Calculated properties

## trigonal HfTiSbP (space group P-3m1, no. 164)
r²SCAN results
states at the Fermi level: 0.29 per eV per atom

## orthorhombic Pd8GaSb2 (space group Immm, no. 71)
r²SCAN results
states at the Fermi level: 0.31 per eV per atom

## BaMgAgBi2 (space group I-4m2)
r2SCAN+rVV10 results
states at the Fermi level: 0.39 per eV per atom

## monoclinic Au6Al2Sn (space group C2/m, no. 12)
r²SCAN results
states at the Fermi level: 0.30 per eV per atom

## orthorhombic La3Pd4Si4 (space group Immm, no. 71)
r²SCAN results
states at the Fermi level: 0.68 per eV per atom

## tetragonal Sc2SiSe (space group P4/mmm, no. 123)
r²SCAN results
states at the Fermi level: 0.22 per eV per atom

## monoclinic Ba6Rh2Au (space group C2/m, no. 12)
r²SCAN results
states at the Fermi level: 0.74 per eV per atom

## CaPdPtIn5 (space group Imm2)
r²SCAN results
states at the Fermi level: 0.30 per eV per atom